Computed values

Calculations on rhombohedral AlSiS₃ [R3̄] (temperature: 300) with HSE06+D3 yield a κL,c (300 K, BTE, HSE06) of 4.08 W/mK.